Calculated properties

1. Hg2CrO5 (C2/m), V_O^0 center: DFT-r2SCAN vacancy-induced change in total magnetic moment 0.00 μ_B
2. AgCdSb2O7 (Imma), V_O^0 center: DFT-r2SCAN vacancy-induced change in total magnetic moment 0.45 μ_B